Calculated properties

Calculations on Sr6AgIn in Fmmm with r2SCAN meta-GGA yield a unit cell volume of 1397 Å³ and a number of atoms in the cell of 32.
Calculations on ScGa3O6 in Cm with DFT (PBE) yield a volume of the unit cell (Z = 2) of 232.1 Å³.
With r2SCAN meta-GGA, we obtain for Ag₅Sr₂Zn₅ in Pmmm a unit cell volume of 238.8 Å³, a number of atoms in the cell of 12 and a volume per atom of 19.90 Å³.
With DFT (PBE), we obtain for Ba2BiTaO6 in C2/m a unit cell volume (Z = 2) of 322.4 Å³.
Calculations on Ga₂Zr in I4₁/amd with r2SCAN meta-GGA yield a unit cell volume of 424.3 Å³, a number of formula units Z of 8 and a volume per atom of 17.68 Å³.
Calculations on CdCl₄Hg₃Tl₄ in I4̄2m with r2SCAN meta-GGA yield a volume of the unit cell of 715.8 Å³ and a number of atoms in the cell of 24.
Calculations on KMg4SbTe3 in P-3m1 with optB86b-vdW yield a volume of the unit cell of 598.0 Å³ and a number of atoms in the cell of 18.
With PET-OMAD-S (machine-learned potential), we obtain for CaInAlGe2 in P3m1 a volume of the conventional unit cell (5 atoms) of 114.2 Å³.
Calculations on Al₅Co₂Pt₂Ru in Amm2 with DFT (PBEsol) yield a conventional cell volume of 257.3 Å³ and a number of atoms in the cell of 20.
With r2SCAN meta-GGA, we obtain for AlZn₃ in Pm3̄m a unit cell volume of 59.48 Å³ and a number of atoms in the cell of 4.
With r²SCAN+rVV10, we obtain for GeMg₄Te₅ in R3̄m a unit cell volume (hexagonal axes) of 788.7 Å³, a number of formula units Z of 3 and a volume per atom of 26.29 Å³.
With DFT (PBEsol), we obtain for Ba3SrTa2Se9 in P-3m1 a volume of the conventional unit cell of 454.2 Å³ and a number of formula units Z of 1.
Calculations on Hg in Pm3̄m with r2SCAN meta-GGA yield a cell volume V of 27.19 Å³ and a number of atoms in the cell of 1.
Calculations on As₂BGa in R3m with DFT (PBEsol) yield a volume of the conventional unit cell (hexagonal axes) of 217.9 Å³ and a number of formula units Z of 3.
Calculations on BiO₃Sc in Pnma with r2SCAN meta-GGA yield a volume of the unit cell of 261.6 Å³, a number of atoms in the cell of 20 and a volume per atom of 13.08 Å³.
Calculations on Hf2P3I3 in Pm with PBE+D3(BJ) yield a unit cell volume (8 atoms) of 199.1 Å³.
With PET-MAD-S 1.6 (machine-learned potential), we obtain for Sn3GeO8 in P2/m a conventional cell volume (12 atoms) of 136.6 Å³ and a volume per atom of 11.38 Å³.
Calculations on LiYSTe in P3m1 with DFT (PBEsol) yield a cell volume (Z = 1) of 103.2 Å³.
With HSEsol+SOC, we obtain for O₆Sr₂TaZr in Fm3̄m a unit-cell volume of 532.3 Å³ and a number of formula units Z of 4.
With r²SCAN+rVV10, we obtain for beta-AlB₄Lu a cell volume V of 233.3 Å³ and a number of atoms in the cell of 24.
With DFT (PBEsol), we obtain for HgMg₂ in Pnma a cell volume (12 atoms) of 248.4 Å³ and a volume per atom of 20.70 Å³.
With DFT (PBEsol), we obtain for NiPtTe₁₀ in C2/m a unit cell volume of 661.9 Å³ and a number of formula units Z of 2.
Calculations on Au₃Gd in Pm3̄m with r2SCAN meta-GGA yield a unit cell volume of 82.72 Å³ and a number of formula units Z of 1.
Calculations on Li2CN2 in I4/mmm with PET-OMat-S (machine-learned potential) yield a cell volume V of 119.2 Å³ and a number of formula units Z of 2.
With DFT (PBEsol), we obtain for CuO₃Ta in R3̄c a unit cell volume (hexagonal axes) of 328.5 Å³ and a number of atoms in the cell of 30.
With r2SCAN meta-GGA, we obtain for CMoW in R3m a unit cell volume (hexagonal axes, 9 atoms) of 111.3 Å³.
Calculations on MoSe₄Ta₂ in C2/m with r2SCAN meta-GGA yield a unit cell volume of 270.4 Å³ and a number of atoms in the cell of 14.
With rVV10, we obtain for Nb₃PtS₈ in P3̄m1 a volume of the conventional unit cell of 242.5 Å³ and a number of formula units Z of 1.
With r2SCAN meta-GGA, we obtain for ordered YGa₀.₇₅Al₀.₂₅ in Pmm2 a unit cell volume of 194.2 Å³ and a number of atoms in the cell of 8.
With PET-OMAD-S+D3(BJ) (machine-learned potential), we obtain for Cl₆Cu₂Sn in R3 a cell volume (hexagonal axes) of 578.6 Å³ and a number of atoms in the cell of 27.
Calculations on AgAuZr₄ in P4/mmm with MACE-MPA-0 (machine-learned potential) yield a volume of the unit cell (6 atoms) of 128.2 Å³.
Calculations on anti-Th3P4-type Nd₄Sb₃ with r²SCAN+rVV10 yield a unit cell volume of 846.7 Å³ and a number of atoms in the cell of 28.